Calculated properties

compound & space group & case & theory & remark & solution energy at the solubility limit [eV] & relaxation volume ΔV$_{rel}$ [Å³ per solute atom] \\
\hline
B2 cobalt aluminide & Pm$\bar{3}$m & isolated Si solute atom & DFT-r2SCAN & it replaces Al & 0.08 & -2.5 \\